{"compound": "I41/a CaMoO4(101) on P63mc GaN(10-10)", "method": "r2SCAN+rVV10 with HSE06 band edges", "valence-band offset (film minus the substrate) [eV]": -2.03, "conduction-band offset (film minus the substrate) [eV]": -0.406}
{"compound": "rhombohedral NdAlO3(0001)/orthorhombic BaSiO3(001) heterojunction", "method": "r2SCAN+rVV10 with HSE06 band edges", "remark": "4f levels left out", "valence-band offset (film minus the substrate) [eV]": -0.57, "conduction-band offset (film minus the substrate) [eV]": -1.36}
{"compound": "Pmc21 AlGaN2(100) [wurtzite (11-20)] on Pnna BiNbO4(010)", "method": "r2SCAN+rVV10 with HSE06 band edges", "valence-band offset (film minus the substrate) [eV]": 1.46, "conduction-band offset (film minus the substrate) [eV]": 1.71}
{"compound": "P-421m BaSe3(100) on Fd-3m La2Zr2O7(110), fit 2", "method": "r2SCAN+rVV10 with HSE06 band edges", "valence-band offset (film minus the substrate) [eV]": 2.13, "conduction-band offset (film minus the substrate) [eV]": -1.56}
{"compound": "orthorhombic PbO(100)/triclinic HfZrO4(110) [baddeleyite (110)] heterojunction", "method": "r2SCAN+rVV10 with HSE06 band edges", "valence-band offset (film minus the substrate) [eV]": 0.631, "conduction-band offset (film minus the substrate) [eV]": -1.84}
{"compound": "rhombohedral CdCl2(0001)/orthorhombic K2S3(100) heterojunction", "method": "r2SCAN+rVV10 with HSE06 band edges", "valence-band offset (film minus the substrate) [eV]": -3.29, "conduction-band offset (film minus the substrate) [eV]": -0.796}
{"compound": "monoclinic TiS3(001)/eulytite-type Bi4Ge3O12(100) heterojunction", "method": "r2SCAN+rVV10 with HSE06 band edges", "valence-band offset (film minus the substrate) [eV]": 2.47}
{"compound": "Fm-3m CeO2(111) on Fm-3m BaSe(100)", "method": "r2SCAN+rVV10 with HSE06 band edges", "valence-band offset (film minus the substrate) [eV]": -1.96, "conduction-band offset (film minus the substrate) [eV]": -1.15}
{"compound": "Pm-3m SrZrO3(110) on R-3c NdAlO3(11-20)", "method": "r2SCAN+rVV10 with HSE06 band edges", "remark": "4f levels left out", "valence-band offset (film minus the substrate) [eV]": -0.13, "conduction-band offset (film minus the substrate) [eV]": -0.96}
{"compound": "cubic CaF2(110)/rhombohedral ZnSnF6(01-12) heterojunction", "method": "r2SCAN+rVV10 with HSE06 band edges", "valence-band offset (film minus the substrate) [eV]": 3.33, "conduction-band offset (film minus the substrate) [eV]": 6.50}
{"compound": "rhombohedral Al2O3(0001)/trigonal Ge2As2Te5(0001) heterojunction", "method": "r2SCAN+rVV10 with HSE06 band edges", "valence-band offset (film minus the substrate) [eV]": -1.91, "conduction-band offset (film minus the substrate) [eV]": 5.83}
{"compound": "chalcopyrite CuInTe2(110)/cubic InAs(110) heterojunction", "method": "r2SCAN+rVV10", "valence-band offset (film minus the substrate) [eV]": 0.46}
{"compound": "rhombohedral KLaO2(0001)/tetragonal CuGaS2(101) heterojunction", "method": "r2SCAN+rVV10 with HSE06 band edges", "valence-band offset (film minus the substrate) [eV]": 1.35, "conduction-band offset (film minus the substrate) [eV]": 4.30}
{"compound": "cubic CaO(100)/rhombohedral BaSiF6(11-20) heterojunction", "method": "r2SCAN+rVV10 with HSE06 band edges", "valence-band offset (film minus the substrate) [eV]": 4.47, "conduction-band offset (film minus the substrate) [eV]": -0.530}
{"compound": "R-3m NaErS2(10-14) on Fd-3m Si(110), fit 3", "method": "r2SCAN+rVV10 with HSE06 band edges", "remark": "4f levels left out", "valence-band offset (film minus the substrate) [eV]": -2.09, "conduction-band offset (film minus the substrate) [eV]": -0.0711}
{"compound": "orthorhombic SiSe2(010)/cubic GaAs(110) heterojunction", "method": "r2SCAN+rVV10 with HSE06 band edges", "valence-band offset (film minus the substrate) [eV]": -1.08, "conduction-band offset (film minus the substrate) [eV]": 0.27}